Simulation summary

Formula; Symmetry; Case; Theory; Intragrain lattice thermal conductivity along a for a grain size of 100 nm [W/mK]; Single-grain lattice thermal conductivity κl (b axis, 100 nm grain) [W/mK]; Lattice contribution to the thermal conductivity along c within one grain of size 100 nm [W/mK]
CaZrN₂; R-3m, no. 166; at a temperature of 600 K; r²SCAN; 5.7; 5.7; 3.2
YCuTe₂; P3m1, no. 156; at a temperature of 300 K; r2SCAN+rVV10; 2.9; 2.9; 1.8
AgGaTeSe; Cc, no. 9; at a temperature of 300 K; r2SCAN+rVV10; 0.74; 0.72; 0.74
Zn₃WN₄; I-42m, no. 121; at a temperature of 300 K; r²SCAN; 17; 17; 15
In2AlAsSe3; Cm; at 300 K; r2SCAN+rVV10; 1.9; 4.9; 2.1
Ir₂S₃ (diiridium trisulfide); R-3c, no. 167; at a temperature of 300 K; r²SCAN; 14; 14; 13
Sr2PtTiO6; P21/c; at 300 K; r²SCAN; 3.2; 3.3; 2.8
SrLa₃Mn₃CrO₁₂; R3, no. 146; at a temperature of 300 K; r2SCAN+U; 1.9; 1.9; 2.1
CoZrSbO₆; P4₂nm, no. 102; at a temperature of 600 K; r2SCAN+U; 3.6; 3.6; 3.4
Mg₂B₂O₅ (dimagnesium diborate); P-1, no. 2; at a temperature of 300 K; r²SCAN; 9.3; 7.2; 6.3
Nd₂MgSnO₆; P2₁/c, no. 14; at a temperature of 600 K; r²SCAN; 2.2; 1.9; 2.1
Sr₂NF (strontium nitride fluoride); R-3m, no. 166; at a temperature of 300 K; r²SCAN; 2.8; 2.8; 1.1